DFT results

## strontium nitrate (space group Pa-3, cubic), Cl at the O position (Cl(O)), chemical potentials set by the host's decomposition products
r²SCAN with HSE06 band edges results
energy of formation for net charge +1 with the electron chemical potential at the VBM: 1.11 eV
energy of formation for net charge 0 with the electron chemical potential at the VBM: 3.35 eV
energy of formation for net charge -1 with the electron chemical potential at the VBM: 6.36 eV

## Au2 Sc1 Sn2 Y1 (space group P3m1, trigonal)
PBEsol results
remark: doubtful: the average over energy may be far from the value at the Fermi level itself, and can even change the other way
density of states within about 0.2 eV of the Fermi energy: 0.222 states/eV per atom